rhombohedral RbOsCl6 (rubidium osmium chloride) [R-3]
functional: r2SCANh
volume of the unit cell (hexagonal axes, Z = 3): 657.6 Å³

monoclinic Cs-Pb compound CsPb [C2/c]
functional: DFT-r2SCAN
volume of the conventional unit cell (Z = 16): 1641 Å³

orthorhombic BaCdAl2Si (barium cadmium aluminum silicide) [Imm2]
functional: DFT-PBEsol
cell volume (Z = 2): 227.6 Å³

trigonal SrSn2Ge2 (strontium tin germanide) [P-3m1]
functional: DFT-PBEsol
cell volume V: 135.6 Å³
number of atoms in the cell: 5

trigonal BaBiPuO6 (barium bismuth plutonium oxide) [P-31c]
functional: r2SCAN+U
cell volume V (Z = 2): 326.9 Å³

orthorhombic Ga2 Mg1 N4 Si1 [Pmn2_1]
functional: r2SCAN+rVV10
unit cell volume: 174.9 Å³
number of formula units Z: 2

C12H4N2O2 [P-1]
functional: r2SCAN+D3(BJ)
unit cell volume (Z = 2): 433.6 Å³
volume per atom: 10.84 Å³

cubic As1 Cu6 O8 P1 [P23]
functional: DFT-r2SCAN
unit cell volume (Z = 1): 177.5 Å³

orthorhombic Ca1 Cd2 O6 [Pbca]
functional: r2SCAN0
cell volume: 449.6 Å³
number of atoms in the cell: 36

orthorhombic Mg2 P3 Sb1 [Cmc2_1]
functional: PBEsol+D3(BJ)
conventional cell volume: 583.5 Å³
number of atoms in the cell: 24
volume per atom: 24.31 Å³

monoclinic Pt2 S1 Se3 [P2/m]
functional: r2SCAN+D3(BJ)
volume of the unit cell: 247.0 Å³
number of atoms in the cell: 12
volume per atom: 20.58 Å³

trigonal GaGe (gallium germanide) [P-3m1]
functional: DFT-r2SCAN
conventional cell volume: 94.80 Å³
number of atoms in the cell: 4

trigonal Zr-Ni-Cu-Ga compound Zr2Ni3CuGa2 [P3m1]
functional: DFT-PBEsol
cell volume V: 114.7 Å³
number of atoms in the cell: 8

trigonal C1 Si2 [P3m1]
functional: PET-OMat-S (machine-learned potential)
volume of the conventional unit cell: 77.36 Å³
number of formula units Z: 2

orthorhombic Co4 Cs2 S1 Se3 [Amm2]
functional: DFT-HSE06
remark: doubtful
volume of the conventional unit cell: 477.6 Å³
number of formula units Z: 2

tetragonal Li4In11Sb (lithium indium antimonide) [I4/mmm]
functional: r2SCAN+rVV10
cell volume (32 atoms): 733.1 Å³